DFT results

Crystal, Symmetry, System, Theory, Result
Ca₂Eu(BO₃)₂, C2/c, -, DFT-HSE06, calculated E_gap 2.83 eV
Sr₂Ga₂F₁₀·H₂O, Cmce, -, r2SCAN shifted to the HSE06 gap, n∞ 1.47; optical dielectric constant 2.15; index of refraction n for 589 nm light 1.47; birefringence Δn at long wavelengths 0.019; optical birefringence at 589 nm 0.019; Abbe number (νd) 110
TiMo₂Te₆, C2/m, -, r2SCAN+rVV10, position of the reflectivity dip 690 nm; dip reflectivity R_dip 37 %
TiGe, Imm2, lattice fixed to that of SnGe, DFT-r2SCAN, lowest q = 0 optical phonon frequency ν_opt (minus sign if imaginary) -53.94 cm^-1